Computed values

We ran PBE on manganese selenate in Cmcm and found that its cell volume V (24 atoms) is 327.6 Å³.

We ran AM05 on InAlS3 in Cc and found that its cell volume V (Z = 4) is 542.8 Å³.

When Sr4Fe3IrSi4 in Pm is calculated with r2SCAN+rVV10, the cell volume V is 285.0 Å³, the number of atoms in the cell is 12 and the volume per atom is 23.75 Å³.

When Cd5S4Se in Imm2 is calculated with PBEsol, the cell volume V is 506.9 Å³, the number of atoms in the cell is 20 and the volume per atom is 25.34 Å³.

When HgAgTlO2 in C2/c is calculated with r2SCAN+rVV10, the cell volume V is 373.8 Å³ and the number of atoms in the cell is 20.

When Zn5S2SeTe2 in F222 is calculated with MACE-MPA-0 (machine-learned potential), the cell volume V (40 atoms) is 983.3 Å³ and the volume per atom is 24.58 Å³.

We ran PBEsol on PbGa2MnO6 in P-6m2 and found that its cell volume V (Z = 1) is 121.3 Å³.

When Cs4RbKSb2 in P-62m is calculated with HSE06, the cell volume V is 1263 Å³ and the number of formula units Z is 3.

We ran LDA on Sn6AuNi5 in R-3 and found that its cell volume V (hexagonal axes) is 622.7 Å³ and its number of formula units Z is 3.

When AlCoGeO5 in P-1 is calculated with r²SCAN, the cell volume V is 307.5 Å³ and the number of formula units Z is 4.

We ran r²SCAN on SnPt2Pa in Fm-3m and found that its cell volume V is 323.2 Å³, its number of atoms in the cell is 16 and its volume per atom is 20.20 Å³.

We ran r²SCAN on MoAu2O4 in Fd-3m and found that its cell volume V is 832.9 Å³, its number of formula units Z is 8 and its volume per atom is 14.87 Å³.

We ran rev-vdW-DF2 on Ge2BiGaTe5 in P3m1 and found that its cell volume V (Z = 1) is 260.8 Å³.

We ran PBE on Sn3Cu7Fe3 in P63 and found that its cell volume V is 373.4 Å³ and its number of formula units Z is 2.

We ran PBE on InLaSb in I41md and found that its cell volume V is 379.4 Å³ and its number of formula units Z is 4.

We ran PET-MAD-S 1.6 (machine-learned potential) on Sn2Cu2Th in P4/nmm and found that its cell volume V (10 atoms) is 207.6 Å³.